Within r2SCAN with HSE06 band edges, a Mn-on-Zn substitution in K₂Zn(H₂P₂O₇)₂·2H₂O (P1̄, No. 2) is found to have a unpaired electrons (charge +2) of 3, a unpaired electrons (charge +1) of 4 and a unpaired electrons (charge 0) of 5.
Zn on Ba's site in BaZnP2O7 (P-1) was studied in r2SCAN with HSE06 band edges, where its unpaired electrons (charge +1) equals 1, its unpaired electrons (charge 0) equals 0.00, its unpaired electrons (charge -1) equals 1 and its unpaired electrons (charge -2) equals 0.00.